{"formula": "ScTe", "sg": "Fm-3m, #225", "xc": "r2SCAN+rVV10", "bulk modulus B [GPa]": 70}
{"formula": "NaLiB2C2", "sg": "Pmm2, #25", "xc": "HSEsol", "bulk modulus B [GPa]": 154}